Calculated properties

Calculations on barium zinc oxysulfide (P63mc) (bands: hse06, direction: fastest, kelvin: 300, field: 100, length: 50) with ensemble Monte Carlo (on r2SCAN's valleys corrected by HSE06) yield a transient electron drift velocity averaged over the initial 50 nm at 100 kV/cm of 1.03 10⁷ cm/s and a Monte Carlo electron mobility along the field of 150 cm²/(V s).